First-principles data

* ScYLiNaSeS₃ [R3m, no. 160]: Meep, on r²SCAN with the gap of HSE06 extinction ratio of the wire-grid polarizer at 193 nm 52.0 dB, optical transmittance of the wire grid at a wavelength of 193 nm 27 %